First-principles data

Calculations on monoclinic potassium molybdate (C2/m, #12) with DFT (r2SCAN) yield a m_e* along b of 2.1 mₑ and a m_e*[100] of 2.7 mₑ.
Calculations on a neutral O_i center in trigonal CaInVF6 (P312, #149) (27-atom cell, from the pure elements) with DFT-PBEsol yield a formation energy E_f of -3.00 eV.
Calculations on tetragonal CaIrFeP2 (I-4m2, #119) with DFT (r2SCAN) yield a compression modulus of 118 GPa.
Calculations on tetragonal Ti2Pt2Cu2InAl (P-4m2, #115) with DFT (r2SCAN) yield a density of states at the Fermi energy of 0.42 per eV per atom.
Calculations on a (201)-oriented surface of orthorhombic SrMgO2 (Pnma, #62) with DFT (r2SCAN) yield a surface energy per unit area of 1.18 J/m².
With DFT (r2SCAN), we obtain for a (110)-oriented surface of orthorhombic lanthanum tantalate (terminated by O over La) an E − E_VBM of occupied surface states of 0.18 eV and a mean of the two principal surface stresses (tension positive) of 0.0 N/m.
With r2SCAN+rVV10, we obtain for orthorhombic BaNiPuSe3 (Cmcm, #63) a N_5d(E_F) of Ba in states/(eV·Ba atom) of 0.071, a N_3d(E_F) of Ni in states/(eV·Ni atom) of 0.99, a N_6d(E_F) of Pu in states/(eV·Pu atom) of 0.094, a N_5f(E_F) of Pu in states/(eV·Pu atom) of 1.75 and a N_4p(E_F) of Se in states/(eV·Se atom) of 0.093.
Calculations on K2PuF6 (Immm) with hybrid DFT (HSE06) yield a calculated energy gap of 3.64 eV.
Calculations on a neutral Zn_i center in orthorhombic Sr4PdZn3 (Pmm2, #25) (32-atom cell) with DFT-PBEsol yield an electronic density of states near the Fermi level (within about 0.4 eV) of 0.657 states/eV per atom.
With DFT (r2SCAN), we obtain for monoclinic SrMg3Ag9 (C2/m, #12) a Re(ε) at 633 nm of -20 and an imaginary part of the dielectric function at 633 nm of 7.8.
Calculations on rhombohedral VFe4AlSi2 (R-3m, #166) (-1.5% biaxial strain in the (10-10) plane) with HISS yield a min. optical phonon freq. at Γ (imag. as negative) of 243.7 cm⁻¹.
With DFT (r2SCAN), we obtain for orthorhombic Ca2AlGe3 (Pnma, #62) an enthalpy of formation of -0.57 eV atom⁻¹.